DFT results

tin diselenide [I-42d] was studied in HSE06+D3, where its total magnetic moment per formula unit equals 0.00 μB. La10Sn3Sb3 [P-62m] was studied in r²SCAN+rVV10, where its magnetic moment per formula unit equals 6.27 μB. Sc2GaP [Cmcm] was studied in r²SCAN+rVV10, where its total spin moment equals 0.00 μB per formula unit. RbCu3O2 [P-3m1] was studied in r2SCAN meta-GGA, where its net magnetic moment equals 0.00 μB per formula unit. Within r²SCAN+rVV10, SrGa2Sb2 [P63/mmc] is found to have a magnetic moment per formula unit of 0.00 μB. Within r²SCAN+rVV10, LiLa4AlSi4 [P4/m] is found to have a net moment per formula unit of 1.0 μB. Within revTPSS, ScHf6N8 [Fm-3m] is found to have a total magnetization of 0.00 μB per formula unit. Ag2In2TeSe3 [C2] was studied in r²SCAN+rVV10, where its total spin moment equals 0.00 μB/formula unit. CuAsF5 [P21] was studied in r2SCAN meta-GGA, where its magnetic moment equals 0.00 μB per formula unit. Within r²SCAN+rVV10, NbCO4 [P42/mnm] is found to have a magnetic moment per formula unit of 0.00 μB. Within RPBE, YNiCo [Imma] (remark: other calculations of this phase find no net moment) is found to have a total spin moment of 0.86 μB per formula unit. Within r2SCAN meta-GGA, Ta3NiB5 [P-62m] is found to have a magnetic moment of 0.00 μB/formula unit.